{"formula": "stannite Cu2ZnSiS4", "sg": "I-42m", "xc": "Boltzmann equation in r²SCAN", "fraction of the phonon thermal conductivity carried by interband tunneling at 300 K (r2SCAN BTE) [%]": 2.11, "lattice thermal conductivity anisotropy ratio κ_max/κ_min at 300 K (BTE, r2SCAN)": 1.03, "300 K lattice thermal conductivity (LTC) in the lowest-κ direction from r2SCAN Boltzmann transport calculations [W/m-K]": 7.61, "mode-averaged phonon linewidth normalized by frequency at 300 K with the r2SCAN meta-GGA [%]": 2.3, "r2SCAN BTE lattice thermal conductivity at 300 K, averaged over x, y and z [W/m-K]": 7.75}
{"formula": "Ba2O16Zr7", "sg": "R-3", "xc": "Boltzmann equation in r²SCAN", "fraction of the phonon thermal conductivity carried by interband tunneling at 300 K (r2SCAN BTE) [%]": 13.84, "lattice thermal conductivity anisotropy ratio κ_max/κ_min at 300 K (BTE, r2SCAN)": 1.33, "300 K lattice thermal conductivity (LTC) in the lowest-κ direction from r2SCAN Boltzmann transport calculations [W/m-K]": 4.46, "mean phonon Γ/ω at 300 K (r2SCAN BTE) [%]": 2.55, "r2SCAN BTE lattice thermal conductivity at 300 K, averaged over x, y and z [W/m-K]": 4.95, "isotropically averaged lattice contribution to the thermal conductivity for a crystallite size of 20 nm at 300 K (DFT, r2SCAN) [W/m-K]": 2.28}